1. Ge4SSeTe2 (space group C2/m): AM05 volume of the unit cell 375.0 Å³, number of formula units Z 2
2. Hf<sub>3</sub>Si<sub>4</sub>Se<sub>2</sub> (space group I4/mmm): r²SCAN+rVV10 volume of the unit cell (Z = 2) 322.9 Å³
3. Mg2CdZnTe4 (space group Cm): DFT (PBE) volume of the unit cell (16 atoms) 538.4 Å³
4. SrLaAgSi<sub>3</sub> (space group Fmmm): r2SCAN meta-GGA volume of the unit cell 1111 Å³, number of formula units Z 8
5. Cu<sub>2</sub>Ni<sub>3</sub>Se<sub>8</sub> (space group C2/m): DFT (PBEsol) volume of the unit cell (26 atoms) 462.8 Å³, volume per atom 17.80 Å³
6. Rb<sub>2</sub>AgAu<sub>2</sub> (space group Immm): r²SCAN+rVV10 volume of the unit cell (10 atoms) 287.5 Å³
7. AgZn2BO4 (space group I-42m): r2SCAN meta-GGA volume of the unit cell 166.1 Å³, number of formula units Z 2, volume per atom 10.38 Å³
8. SrRuIrB<sub>2</sub> (space group I-4m2): r2SCAN meta-GGA volume of the unit cell (Z = 2) 166.9 Å³, volume per atom 16.69 Å³
9. half-Heusler HfPdSn: vdW-DF-cx volume of the unit cell (Z = 4) 248.3 Å³
10. CoZnGe (space group P4/nmm): r2SCAN meta-GGA volume of the unit cell (Z = 2) 82.20 Å³, volume per atom 13.70 Å³
11. LaCo2SiN (space group Cmcm): HSE06 hybrid DFT (remark: doubtful) volume of the unit cell (20 atoms) 291.4 Å³, volume per atom 14.57 Å³
12. Ti<sub>2</sub>Zn<sub>3</sub>Si (space group P4mm): r2SCAN meta-GGA volume of the unit cell (Z = 1) 89.46 Å³
13. CdSnTe<sub>2</sub> (space group P4/mmm): DFT-LDA volume of the unit cell (4 atoms) 114.0 Å³
14. Hg<sub>3</sub>Zn<sub>3</sub>Se<sub>4</sub>Te<sub>2</sub> (space group P3m1): MACE-MPA-0+D3(BJ) (machine-learned potential) volume of the unit cell (Z = 1) 335.6 Å³
15. Fe<sub>3</sub>Co<sub>2</sub>Pd (space group Cmmm): PET-OMat-S (machine-learned potential) volume of the unit cell 148.9 Å³, number of atoms in the cell 12, volume per atom 12.41 Å³
16. CaGa2P2 (space group R-3m): DFT (PBE) volume of the unit cell (hexagonal axes, Z = 3) 322.2 Å³
17. NdNiO2 (space group P4/mmm): r2SCAN meta-GGA volume of the unit cell (4 atoms) 50.28 Å³
18. W<sub>3</sub>Mo<sub>6</sub>Mn<sub>2</sub>Cr (space group Imm2): HSE06 hybrid DFT volume of the unit cell 345.4 Å³, number of atoms in the cell 24
19. HgGaSSe (space group R3m): r²SCAN+D3(BJ) volume of the unit cell (hexagonal axes, Z = 6) 570.2 Å³, volume per atom 23.76 Å³
20. Cr<sub>6</sub>WSi (space group Pm-3): HSE06 hybrid DFT volume of the unit cell 95.31 Å³, number of formula units Z 1
21. Cs<sub>2</sub>BrClF<sub>2</sub> (space group P4/mmm): r2SCAN meta-GGA volume of the unit cell 176.3 Å³, number of atoms in the cell 6, volume per atom 29.39 Å³
22. BiO2 (space group C2/c): vdW-DF3-opt2 volume of the unit cell (24 atoms) 343.9 Å³
23. NaCl-type SnAs: r2SCAN meta-GGA volume of the unit cell 190.1 Å³, number of formula units Z 4, volume per atom 23.76 Å³
24. AlTe (space group C2/m): DFT-LDA volume of the unit cell 95.92 Å³, number of atoms in the cell 4, volume per atom 23.98 Å³
25. AlBiFe2O6 (space group R3): RPBE volume of the unit cell (hexagonal axes) 348.3 Å³, number of atoms in the cell 30
26. AuTaSbS<sub>5</sub> (space group P-1): r²SCAN+rVV10 volume of the unit cell 1498 Å³, number of atoms in the cell 64
27. GaAl<sub>2</sub>N<sub>3</sub> (space group Imm2): MACE-MPA-0 (machine-learned potential) volume of the unit cell (12 atoms) 131.8 Å³
28. Co<sub>2</sub>In<sub>3</sub> (space group P-3m1): DFT (PBEsol) volume of the unit cell (Z = 1) 85.54 Å³
29. Si<sub>2</sub>GeC (space group Cm): DFT-LDA volume of the unit cell (8 atoms) 104.9 Å³
30. CaGa2TeO6 (space group C2/c): r2SCAN meta-GGA volume of the unit cell 538.8 Å³, number of formula units Z 4, volume per atom 13.47 Å³
31. SrCuBi (space group Cmcm): r²SCAN+D3(BJ)-ATM volume of the unit cell 326.0 Å³, number of atoms in the cell 12
32. Mg<sub>4</sub>Sn<sub>2</sub>S<sub>3</sub>Se<sub>3</sub> (space group Cm): MACE-MPA-0 (machine-learned potential) volume of the unit cell (24 atoms) 533.3 Å³